First-principles data

Within r2SCAN+rVV10, the trigonal La2O2Se(0001)/SiO2(001) (P41212) interface is found to have a shortest distance across the interface of 1.60 Å and an interface dipole potential of -3.19 eV.
the tetragonal MnPd(101)/orthorhombic Si2N2O(110) interface was studied in r2SCAN+rVV10, where its shortest distance across the interface equals 2.04 Å and its interface dipole potential equals -0.380 eV.
Within r2SCAN+rVV10, the CrB-type TaB(001)/cubic GeTe(100) interface is found to have a shortest distance across the interface of 2.08 Å and an interface dipole potential of -0.763 eV.
Within r2SCAN+rVV10, the orthorhombic Fe3Al2Si4(010)/orthorhombic Sr3GeO(100) interface is found to have a shortest distance across the interface of 2.55 Å.